Calculated properties

r2SCAN+rVV10 with HSE06 band edges gives the point defect O_Se in zirconium triselenide in P21/m, no. 11 (Wyckoff position 2e (0.74, 0.25, 0.45), at the chemical potential limit most favorable to the defect) a defect formation energy E^f for a mid-gap Fermi level of 1.70 eV.
r2SCAN+rVV10 with HSE06 band edges predicts that N on Se's site in SrAl2Se4 in Cccm (site 8l at 0.24 0.92 0, in the growth that favours it most) has a defect formation energy E^f for a mid-gap Fermi level of 2.22 eV.
r2SCAN+rVV10 with HSE06 band edges gives the point defect Mg_Cd in MgCd3Se4 in P-43m, no. 215 (in the growth environment that most promotes this defect) a defect formation energy E^f for a mid-gap Fermi level of 0.02 eV.
r2SCAN+rVV10 with HSE06 band edges gives I vacancy in Re6Se7I4 in R3c (site 6a at 0 0 0.14, in equilibrium with the phases into which the crystal would decompose) (remark: further charges may be stable) a defect formation energy E^f for a mid-gap Fermi level of 1.66 eV.
r2SCAN+rVV10 with HSE06 band edges gives the point defect Ge_Te in Sc2GeTe4 in C2/m, no. 12 (most favourable growth environment for this defect, position 4i, (x, y, z) = (0.37, 0, 0.02)) (remark: further charges may be stable) a defect formation energy E^f for a mid-gap Fermi level of 1.97 eV.
r2SCAN with HSE06 band edges predicts that the point defect La_Mo in La6MoO12 in R-3, no. 148 (in the growth environment that most promotes this defect) (remark: further charges may be stable) has a defect formation energy E^f for a mid-gap Fermi level of 0.75 eV.
r2SCAN with HSE06 band edges gives the point defect V_B in barium tetrafluoroborate in C2/m, no. 12 (in the growth environment that most promotes this defect) a defect formation energy E^f for a mid-gap Fermi level of 1.01 eV.
r2SCAN with HSE06 band edges predicts that Ba vacancy in Ba4AgAuO6 in Cmcm (site 8e at 0.35 0 0, in the growth that favours it most) (remark: further charges may be stable) has a defect formation energy E^f for a mid-gap Fermi level of 0.95 eV.
r2SCAN+rVV10 with HSE06 band edges predicts that the point defect V_S in Cs3Tb2DyS6 in C2/m, no. 12 (most favourable growth environment for this defect, position 4i, (x, y, z) = (0.23, 0, 0.68)) (remark: further charges may be stable) has a defect formation energy E^f for a mid-gap Fermi level of -0.44 eV.
r2SCAN+rVV10 with HSE06 band edges predicts that interstitial Li in SrSeO3 in P21/c (in the growth that favours it most) (remark: further charges may be stable) has a defect formation energy E^f for a mid-gap Fermi level of 1.70 eV.
r2SCAN with HSE06 band edges gives N vacancy in rock-salt ScN in Fm-3m (in the growth that favours it most) (remark: further charges may be stable; Its formation energy is below zero at every Fermi level, so either the crystal takes up this defect in bulk, or a competing phase that would limit it isn't listed) a defect formation energy E^f for a mid-gap Fermi level of -1.40 eV.
r2SCAN with HSE06 band edges predicts that interstitial H in ZnBe3Te4 in P-43m (in the growth that favours it most) has a defect formation energy E^f for a mid-gap Fermi level of 1.62 eV.
r2SCAN with HSE06 band edges predicts that S vacancy in K2Ag4S3 in C2/m (site 4i at 0.03 0 0.78, in the growth that favours it most) (remark: further charges may be stable) has a defect formation energy E^f for a mid-gap Fermi level of 1.49 eV.
r2SCAN+rVV10 with HSE06 band edges gives the point defect C_Sb in InAlSb2 in I-42d, no. 122 (in the growth environment that most promotes this defect) a defect formation energy E^f for a mid-gap Fermi level of 2.13 eV.
r2SCAN with HSE06 band edges predicts that interstitial H in Ca4MgSi2N6 in Fddd (in the growth that favours it most) has a defect formation energy E^f for a mid-gap Fermi level of 1.19 eV.
r2SCAN with HSE06 band edges gives the point defect N_O in wolframite-type magnesium molybdate (Wyckoff site 4g, x = 0.24, y = 0.12, z = 0.6, growth conditions minimizing the defect's E_form) (remark: further charges may be stable) a defect formation energy E^f for a mid-gap Fermi level of 3.35 eV.
r2SCAN with HSE06 band edges predicts that the point defect As_i in SrCuAs in P63/mmc, no. 194 (in the growth environment that most promotes this defect) (remark: further charges may be stable) has a defect formation energy E^f for a mid-gap Fermi level of 1.53 eV.
r2SCAN+rVV10 with HSE06 band edges gives Se on Zn's site in MgZnSe2 in P-4m2 (in the growth that favours it most) a defect formation energy E^f for a mid-gap Fermi level of 1.71 eV.
r2SCAN with HSE06 band edges predicts that the point defect Zn_i in Mg2ZnO3 in P-3m1, no. 164 (in the growth environment that most promotes this defect) (remark: further charges may be stable) has a defect formation energy E^f for a mid-gap Fermi level of 3.79 eV.
r2SCAN with HSE06 band edges predicts that the point defect Ca_Y in Y6SeO12 in R-3, no. 148 (assuming phase equilibrium with the bulk decomposition products) has a defect formation energy E^f for a mid-gap Fermi level of 1.16 eV.
r2SCAN with HSE06 band edges predicts that Zr on Ca's site in CaZr(SO4)3 in R3c (in the growth that favours it most) (remark: further charges may be stable) has a defect formation energy E^f for a mid-gap Fermi level of 0.24 eV.
r2SCAN with HSE06 band edges predicts that the point defect Al_Ca in Ca3AlP3 in Pnma, no. 62 (4c site (0.27, 0.25, 0.29), most favorable growth conditions for this defect) has a defect formation energy E^f for a mid-gap Fermi level of 0.92 eV.
r2SCAN with HSE06 band edges predicts that the point defect V_Ba in 1:2 ordered perovskite barium magnesium tantalate (Wyckoff position 2d (1/3, 2/3, 0.34), most favorable growth conditions for the defect) (remark: further charges may be stable) has a defect formation energy E^f for a mid-gap Fermi level of 0.39 eV.
r2SCAN with HSE06 band edges gives the point defect V_O in barium aluminum niobate in Fm-3m, no. 225 (in the growth environment that most promotes this defect) a defect formation energy E^f for a mid-gap Fermi level of -0.33 eV.